First-principles data

formula  space group  method  remark  result
Ba2 Ga1 Pd4 Sb3  No. 115  DFT (r2SCAN)  -  interband ε2 (0.5 eV) 63; interband ε2 (0.75 eV) 41; interband ε2 (1 eV) 23; interband ε2 (1.25 eV) 18; interband ε2 (1.5 eV) 16; interband ε2 (2 eV) 8.4
S5 Ta1 Te3 W3  No. 156  HSE06+D3(BJ)  doubtful: it includes the strain energy of another functional's geometry  formation energy -0.67 eV per atom
C32H40Cl4N2Pd  No. 2  r2SCAN+rVV10  -  electron density of states mass 17 m_e; effective density of conduction states at 300 K 1.7e+21 per cm³; distance to the next conduction band 1.18 eV; hole density of states mass 14 m_e; effective density of valence states at 300 K 1.4e+21 per cm³; distance to the next valence band 0.03 eV
I41/amd Sn(110) on F-43m TaRuSb(110)  -  r2SCAN+rVV10 with HSE06 band edges  this method failed a lab check: a barrier's change between two metals on one substrate  electron barrier 0.580 eV; hole barrier 0.667 eV